Calculated properties

tetragonal RuCaAs2 in #129 | r²SCAN | permittivity at 633 nm (ε1): -1.2 | permittivity at 633 nm (ε2): 18
SrRhIrGe2 in P4/nmm | r²SCAN | permittivity at 633 nm (ε1): -6.9 | permittivity at 633 nm (ε2): 14
Mn2RuIr in P4/mmm | r²SCAN | permittivity at 633 nm (ε1): 8.5 | permittivity at 633 nm (ε2): 42
LaPdGe3 in P2/m | r²SCAN | permittivity at 633 nm (ε1): 4.4 | permittivity at 633 nm (ε2): 19
tetragonal Ga3Rh4MgCa2 in #115 | r²SCAN | permittivity at 633 nm (ε1): -6.8 | permittivity at 633 nm (ε2): 19
tetragonal AgIr2Y3 in #123 | r²SCAN | permittivity at 633 nm (ε1): -6.7 | permittivity at 633 nm (ε2): 11
tetragonal Sn2InLa2 in #127 | r²SCAN | permittivity at 633 nm (ε1): 1.8 | permittivity at 633 nm (ε2): 23
hexagonal ordered Mg0.5Zn0.5Au in #194 | r²SCAN | permittivity at 633 nm (ε1): -12 | permittivity at 633 nm (ε2): 6.3
cubic Al16Pd7Hf6 in #225 | r²SCAN | permittivity at 633 nm (ε1): 9.6 | permittivity at 633 nm (ε2): 21
ScMg2Cu9 in R-3m | r²SCAN | permittivity at 633 nm (ε1): -12 | permittivity at 633 nm (ε2): 12
Y2Zr2GaSb in I4mm | r²SCAN | permittivity at 633 nm (ε1): 1.9 | permittivity at 633 nm (ε2): 14
orthorhombic Ba4AsOTe in #63 | r²SCAN+rVV10 | permittivity at 633 nm (ε1): 6.2 | permittivity at 633 nm (ε2): 0.88
rhombohedral Ta3TiMg4N8 in #166 | r²SCAN | permittivity at 633 nm (ε1): 2.1 | permittivity at 633 nm (ε2): 0.52
monoclinic Ga2In3Mg4 in #12 | r²SCAN | permittivity at 633 nm (ε1): -21 | permittivity at 633 nm (ε2): 30
hexagonal Al12Pd7Ca2 in #174 | r²SCAN | permittivity at 633 nm (ε1): -3.3 | permittivity at 633 nm (ε2): 18
Sc3Rh2Al9 in Immm | r²SCAN | permittivity at 633 nm (ε1): 1.2 | permittivity at 633 nm (ε2): 22
orthorhombic Ga13Nb5 in #65 | r²SCAN | permittivity at 633 nm (ε1): 17 | permittivity at 633 nm (ε2): 22
cubic GaRhCoV in #216 | r²SCAN | permittivity at 633 nm (ε1): 30 | permittivity at 633 nm (ε2): 22
orthorhombic AuCa2Si3 in #69 | r²SCAN | permittivity at 633 nm (ε1): 16 | permittivity at 633 nm (ε2): 11
YCu2GaAl in P4/nmm | r²SCAN | permittivity at 633 nm (ε1): -8.1 | permittivity at 633 nm (ε2): 7.9
orthorhombic Sn5La2 in #65 | r²SCAN | permittivity at 633 nm (ε1): -9.9 | permittivity at 633 nm (ε2): 23
orthorhombic Zn6Ni6Sr in #71 | r²SCAN | permittivity at 633 nm (ε1): -9.0 | permittivity at 633 nm (ε2): 17
orthorhombic Co3Zr2Si4 in #64 | r²SCAN | permittivity at 633 nm (ε1): 3.9 | permittivity at 633 nm (ε2): 15
TiTaMoCo in F-43m | r²SCAN | permittivity at 633 nm (ε1): 9.5 | permittivity at 633 nm (ε2): 31
tetragonal PtRhMn6 in #123 | r²SCAN | permittivity at 633 nm (ε1): -1.3 | permittivity at 633 nm (ε2): 31
tetragonal Zr2HfScN in #123 | r²SCAN | permittivity at 633 nm (ε1): 0.26 | permittivity at 633 nm (ε2): 14
cubic GaPdCoMn in #216 | r²SCAN | permittivity at 633 nm (ε1): 8.0 | permittivity at 633 nm (ε2): 22
rhombohedral YbRa2B6O12 in #148 | r²SCAN | permittivity at 633 nm (ε1): 2.7 | permittivity at 633 nm (ε2): 0.50
hexagonal MoNbSi in #189 | r²SCAN | permittivity at 633 nm (ε1): 17 | permittivity at 633 nm (ε2): 33
hexagonal Sn4Rh6B in #194 | r²SCAN | permittivity at 633 nm (ε1): 1.2 | permittivity at 633 nm (ε2): 27
tetragonal Co3MoTi4 in #123 | r²SCAN | permittivity at 633 nm (ε1): 6.6 | permittivity at 633 nm (ε2): 24
PbLa3I3 in I4132 | r²SCAN+rVV10 | permittivity at 633 nm (ε1): 4.9 | permittivity at 633 nm (ε2): 4.8